When CsLiLa<sub>2</sub>Th<sub>5</sub>Sb<sub>8</sub> (P3m1) is calculated with r²SCAN+rVV10, the volume of the unit cell (17 atoms) is 578.5 Å³.
When LiSbBr<sub>6</sub> (R-3) is calculated with r²SCAN+rVV10, the volume of the conventional unit cell (hexagonal axes) is 678.7 Å³, the number of atoms in the cell is 24 and the volume per atom is 28.28 Å³.
When MgLaAg2 (R-3m) is calculated with r²SCAN+SOC, the unit cell volume (hexagonal axes, 12 atoms) is 288.4 Å³ and the volume per atom is 24.03 Å³.
We ran DFT (r2SCAN) on bismuth vanadium tetraoxide (BiVO<sub>4</sub>) (C222<sub>1</sub>) and found that its unit cell volume (Z = 4) is 339.4 Å³.
When double perovskite Sr<sub>2</sub>CrSbO<sub>6</sub> (C2/m) is calculated with hybrid DFT (HSE06), the volume of the unit cell is 243.2 Å³, the number of atoms in the cell is 20 and the volume per atom is 12.16 Å³.
We ran DFT-PBEsol on In<sub>4</sub>BiN<sub>3</sub> (P-43m) and found that its conventional cell volume (8 atoms) is 158.7 Å³.
We ran DFT (r2SCAN) on MgRh<sub>6</sub>BeP<sub>3</sub> (P-6m2) and found that its conventional cell volume is 146.8 Å³ and its number of atoms in the cell is 11.
When BaPtP<sub>6</sub> (C2/m) is calculated with DFT (r2SCAN) (remark: doubtful), the cell volume V (16 atoms) is 364.4 Å³.